Simulation summary

ZnAlAsSe (space group Pmm2, no. 25), temperature: 300 by Boltzmann equation in PET-MAD, on a structure that the potential relaxed and DFT didn't => directionally averaged lattice contribution to the thermal conductivity at room temperature (MLFF + BTE) 17.71 W/mK, largest principal value of the lattice thermal conductivity tensor at room temperature (machine learning interatomic potential, phonon BTE) 21.11 W/mK, smallest eigenvalue of κ_lat (ML potential, phonon BTE, T = 300 K) 14.19 W/mK, lattice thermal conductivity anisotropy ratio κ_max/κ_min at room temperature (BTE, machine-learned potential) 1.49, average isotopically pure lattice thermal conductivity at room temperature (BTE, machine-learning potential) 18.20 W/mK, mean frequency-normalised phonon linewidth at room temperature from MLIP-based Boltzmann transport 1.01 %
Sn3SbAs2 (space group I4/mmm, no. 139) by r2SCAN+rVV10 => mean atomic volume 25.2 Å^3/atom
Na6P4O10·4H2O (space group P-1, no. 2) by DFT-r2SCAN => hole–LO-phonon Fröhlich coupling αh 10.9, averaged LO-phonon energy ELO 52 meV
OsSi2 (space group Cmce, no. 64) by DFT-r2SCAN => E_coh with spin-orbit coupling 6.16 eV atom⁻¹
Y3Ni2Ge7 (space group Cmmm, no. 65) by DFT-r2SCAN => L* value 81, a* 2, color parameter b* 5, C* (CIELAB color) 5
Sr3InAs3 (space group Cmce, no. 64) by r2SCAN+rVV10 => calculated min. direct gap 0.86 eV
LiInSnCl6 (space group P-31c, no. 163) by DFT-HSE06 => calculated min. direct gap 3.41 eV, calculated Eg (with SOC) 3.25 eV, calculated direct gap Eg,dir with spin-orbit coupling included 3.34 eV
Y2V2O7 (space group P-1, no. 2) by r2SCAN+U => stiffness coefficient c44 41.1 GPa, stiffness coefficient c55 56.0 GPa, stiffness coefficient c66 37.6 GPa, stiffness coefficient c14 1.9 GPa, stiffness coefficient c15 7.8 GPa, stiffness coefficient c16 -24.2 GPa
Sc2Mg3Fe2 (space group Cmmm, no. 65) by DFT-r2SCAN => electronic DOS at the Fermi energy 0.42 per eV per atom
Rb2SrPa2O7 (space group I4/mmm, no. 139) by DFT-r2SCAN => calculated min. direct gap 3.60 eV, calculated Eg (with SOC) 3.09 eV
Sc4AsTe3 (space group Cmmm, no. 65), (010) face by r2SCAN+rVV10 => specific surface energy 0.64 J m⁻²
I-42d MgGeP2(001) on C2/m BiSe2(100) by r2SCAN+rVV10 => work per unit area to separate the interface into two free surfaces 1.23 J m⁻², minimum interfacial distance 2.21 Å, dipole-induced potential shift at the interface -0.475 eV